Simulation summary

Crystal, Space group, Case, Method, Remark, Result
Rh2VSi, I4/mmm, -, r2SCAN, -, mean Bader charge on rhodium atoms -0.74 e; mean Bader charge on vanadium atoms 1.22 e; mean Bader charge on silicon atoms 0.26 e
Li2NiMo3N6, #182, "double counting: fixed, bands: r2scan, kelvin: 600", r²SCAN+DMFT at 600 K with a fixed double counting, -, "magnetic-ion character at the poorer band edge in DMFT, set to 0 if gapless or if a wide band determines the gap 0.00 %"
RbScO2, #194, at a pressure of 4.5 GPa, PBEsol, without LO-TO splitting, ω_max(Γ) 605 cm⁻¹
La8Si5As, #82, -, r2SCAN, -, formation enthalpy -0.90 eV/atom
"amorphous Ni–Zr–N (54 at.% Ni, 19 at.% Zr and 27 at.% N)", -, -, r2SCAN, a learned potential made the glass; the alloy has partly unmixed; not converged, thermoelectric power (TEP) at 300 K 7.8 μV K⁻¹
K5SbO4F2, #38, -, r2SCAN, -, mean Bader charge on potassium atoms 0.86 e; mean Bader charge on antimony atoms 2.74 e; mean Bader charge on oxygen atoms -1.32 e; mean Bader charge on fluorine atoms -0.88 e
BaLaCrO4, #107, -, r²SCAN+U, -, mean on-site interatomic force constant (IFC) for Ba 149 N/m; mean on-site interatomic force constant (IFC) for La 166 N/m; mean on-site interatomic force constant (IFC) for Cr 346 N/m; mean on-site interatomic force constant (IFC) for O 152 N/m
TiAl(101) on ZrO2(001) (baddeleyite structure), -, -, r²SCAN+rVV10, this method failed a lab check: a work of adhesion's change between two substrates, ideal work of separation (W_sep) 2.05 J/m^2; work of adhesion Wad (at most 2γ_metal) 2.05 J/m^2; contact angle (CA) 90 deg
CaLaPS, #160, -, r²SCAN+rVV10, -, La 5d orbital occupancy per atom 1.9; La 4f orbital occupancy per atom 0.2; barycentre of the filled part of the La 4f band referenced to the valence band edge Ev -1.00 eV; P 3p orbital occupancy per atom 4.3; barycentre of the filled part of the P 3p band referenced to the valence band edge Ev -0.80 eV; S 3p orbital occupancy per atom 5.0
Ga2SeO6, #136, -, r2SCAN, -, O 2p orbital occupancy per atom 4.8; barycentre of the filled part of the O 2p band referenced to the valence band edge Ev -3.17 eV
Ta2Ru, P-3m1, -, r2SCAN, -, average volume per atom 16.3 Å³/atom
Ba2MnZn2As2O2, #139, "+1% (001) biaxial strain, out-of-plane dimension fixed", PET-OMat-S (machine-learned potential), without LO-TO splitting, ω_max(Γ) 387 cm⁻¹
Ruddlesden-Popper SrLa2Al2O7, -, strontium-on-lanthanum antisite (Sr_La), r²SCAN with HSE06 band edges, further charges may be stable, ε(-/0) − Ev 0.74 eV; Ec − ε(-/0) 3.64 eV
CaCu9Ag2, #166, -, r2SCAN, -, real part of the dielectric function at 633 nm -11; imaginary permittivity ε″ at 633 nm 12
La6RuRhIr2, R3, -, r2SCAN, -, interband ε2 averaged over 800–2500 nm 28
LaMgAuZn2, #44, -, r2SCAN, -, ρ × λ (worst axis) 18.2 ×10⁻¹⁶ Ω m²
Al4GaN5, #82, -, PBEsol, doubtful, electron effective mass 0.37 m0
Hf4IrBi2, #140, -, r2SCAN, -, interband ε2 averaged over 800–2500 nm 29
orthorhombic NaClO4, -, -, r2SCAN, -, specific isochoric heat capacity cv at T = 298 K 0.825 kJ/(kg K)
Ca2Zn17, #166, -, r2SCAN, -, average volume per atom 15.8 Å³/atom
ZnNi2F6, #136, evaluated at temperature T = 300 K, r²SCAN+U, -, "lattice thermal conductivity κL of an individual 100 nm crystallite along the a axis 7.1 W/(m K); single-grain lattice thermal conductivity κl (b axis, 100 nm grain) 7.1 W/(m K); lattice thermal conductivity along the c axis within a single 100 nm grain 9.4 W/(m K)"
CePuAl4, #216, -, r2SCAN, -, L* 79; redness (a*) 1; b* (CIELAB color) -1; C* (CIELAB color) 2
C6H16O4SSn, #2, electrons, HSE06 with spin–orbit coupling, -, peak relaxation-time-normalized power factor at 300 K 3.8 ×10¹⁰ W/(m K² s); peak relaxation-time-normalized power factor at 600 K 9.4 ×10¹⁰ W/(m K² s); peak relaxation-time-normalized power factor at 900 K 13 ×10¹⁰ W/(m K² s)
Zn3CdSeS2Te, #8, -, HSE06, -, average volume per atom 24.3 Å³/atom